DFT results

testibiopalladite (PdSbTe) / r²SCAN / net moment: 0.00 μB per formula unit
Co₂PtNi (space group Pmmm, no. 47) / DFT-LDA (remark: another spin order may be lower) / net moment: 4.36 μB per formula unit
B2 iron monoaluminide / mTASK (remark: other calculations of this phase find no net moment) / net moment: 2.19 μB per formula unit
BaCa₂₃Ti₄O₃₂ (space group Cmmm, no. 65) / r2SCANh / net moment: 0.00 μB per formula unit